Computed values

Ba5Sb2P [C2/c]; r2SCAN+rVV10; Fermi-level DOS projected onto Ba 5d orbitals (per eV per Ba atom) 0.039; Fermi-level DOS projected onto Sb 5s orbitals (per eV per Sb atom) 0.003; Fermi-level DOS projected onto Sb 5p orbitals (per eV per Sb atom) 0.013; Fermi-level DOS projected onto P 3p orbitals (per eV per P atom) 0.011
monoclinic MgSiO₃ [Cc]; DD-r2SCANH; smallest vertical gap relative to the band gap Eg, both from DD-r2SCANH 0.00 eV
Zr6AlP2 [P-62m]; r2SCAN meta-GGA; density of electronic states at εF 0.27 per eV per atom
Ti2SSeTe2 [P3m1], -3.6% biaxial strain in the (0001) plane, other dimensions held; OFR2; average DOS within approximately ±0.2 eV of the Fermi level 0.447 states/eV per atom
Sr3Au2As4 [C2/m]; r2SCAN+rVV10; ε1 at 633 nm 8.9; optical dielectric constant (imaginary part, 633 nm) 14
rhombohedral NaSr₃SbO₆ [R-3c], element: O, hole: whole; r2SCAN, with a whole hole; first-inflection energy of the oxygen K absorption edge with a full 1s core hole 531.4 eV; position of the first O K-edge XANES peak (full core hole) 532.1 eV; X-ray absorption cross section at the first maximum of the oxygen K edge in the full-core-hole approximation 0.702 Mb; O K-edge XAS energy at maximum intensity, E_max (FCH) 536.7 eV
trigonal LaCuS₂ [P3m1], at a pressure of 1 GPa; r2SCANh; calculated VBM–CBM gap 2.44 eV
hexagonal Ba₂Zn₆Sn₃ [P-62m]; r2SCAN meta-GGA; abs. cross section per particle volume (small sphere in water, 400–700 nm) 11 μm²/μm³; abs. cross section per particle volume (small sphere in water, 700–1350 nm) 3.7 μm²/μm³
BN/PtO₂ bilayer; r2SCAN+rVV10; binding energy between the layers 18.5 meV Å⁻²; interlayer distance d 2.99 angstrom; interface dipole Δ -0.164 eV
chalcopyrite CuGaSe₂, Se self-interstitial (Seᵢ); DD-RSH-CAM; E_ZPL (electron capture, initial charge +1) 1.46 eV; avg. phonon energy (e⁻ capture at q = +1) 20 meV
Te(10-10)/CaP(10-10) heterointerface; r2SCAN+rVV10 with HSE06 band edges; VBO (film − the substrate) -0.00724 eV; CBO (film − the substrate) -0.622 eV
tetragonal Fe₃Si₅ [I4/mcm], double counting: fixed, bands: pbesol, kelvin: 600; PBEsol+DMFT at 600 K with a fixed double counting; magnetic-ion character at the poorer band edge in DMFT, set to 0 if gapless or if a wide band determines the gap 0.00 %
TlNiNpSe3 [P21/m]; r2SCAN+rVV10; magnetic moment per atom 0.00 Bohr magnetons per atom
Cd3(AsO4)2 [P21/c], interstitial H; DD-RSH-CAM (remark: further charges may be stable); (-/+) level relative to the valence band maximum 5.24 eV; (-/+) level's depth below the conduction band minimum 0.10 eV
monoclinic K₄V₇CuAs₈ [C2]; r2SCAN meta-GGA; magnetic moment per atom 0.40 Bohr magnetons per atom
tetragonal CaLa₂Pd₄Al₃ [P-4m2]; r2SCAN meta-GGA; plasma energy 3.56 eV; root-mean-square Fermi velocity 3.74 ×10⁵ m/s; ρ0λ product 16.0 ×10⁻¹⁶ Ω m²; plasma frequency along the direction where it is lowest 2.48 eV; maximum plasma energy ħω_p 3.99 eV; ρλ product along the best axis 12.3 ×10⁻¹⁶ Ω m²
La2Rh4GeSi3 [P-4m2]; r2SCAN meta-GGA; Fermi-level DOS projected onto La 5d orbitals (per eV per La atom) 0.70; Fermi-level DOS projected onto La 4f orbitals (per eV per La atom) 0.084; Fermi-level DOS projected onto Rh 4d orbitals (per eV per Rh atom) 0.45; Fermi-level DOS projected onto Ge 4s orbitals (per eV per Ge atom) 0.034; Fermi-level DOS projected onto Ge 4p orbitals (per eV per Ge atom) 0.45; Fermi-level DOS projected onto Si 3p orbitals (per eV per Si atom) 0.38
CaLaPt2In4 [Amm2]; r2SCAN meta-GGA; λ at the reflectance dip 550 nm; reflectivity at the bottom of the spectral dip 51 %
tetragonal Mg₅Te₄S [I-4m2], positive charge carriers (holes); r2SCAN+SOC; thermoelectric power at 900 K and a carrier density of 1e+18 cm⁻³ 708 μV/K; thermoelectric power at 900 K and a carrier density of 1e+19 cm⁻³ 510 μV/K; thermoelectric power at 900 K and a carrier density of 1e+20 cm⁻³ 318 μV/K; thermoelectric power at 900 K and a carrier density of 1e+21 cm⁻³ 152 μV/K
rhombohedral ScCu₄ZnAl₂ [R-3m]; r2SCAN meta-GGA; width of the hyperbolic region 0.00 eV; ⟨ε2^inter⟩ (800–2500 nm) 30
orthorhombic Hf₄FeRu₃ [Pmmm]; r2SCAN meta-GGA; d ln μ/d ln V of the magnetic moment μ 3.31; K 196 GPa
tetragonal Li₂InGaSe₄ [I-4], [001] axis strained by +3%, remaining dimensions unchanged; r2SCAN meta-GGA; wavenumber of the lowest-lying optical phonon at the Brillouin zone centre (negative if imaginary) 70.68 cm-1; relative permittivity εr (electronic contribution, averaged over directions) 5.334; directionally averaged long-wavelength refractive index 2.310; extraordinary minus ordinary refractive index 0.107
trigonal TaW₂S₂Se₄ [P3m1]; HSE06 hybrid DFT (remark: doubtful: it includes the strain energy of another functional's geometry); enthalpy of formation -0.55 eV/atom
monoclinic Cd₃Se₂S [Cc], F incorporated on the S sublattice (F_S), growth conditions most conducive to defect formation; r2SCAN+rVV10 with HSE06 band edges; ΔHf (EF = E_VBM + Eg/2) 0.60 eV